Sb2B4O12C2 (C2/c)
functional: r²SCAN+rVV10
total magnetic moment: 0.00 μB/formula unit

MgLiCsS2 (I-4m2)
functional: r2SCAN
total magnetic moment: 0.00 μB/formula unit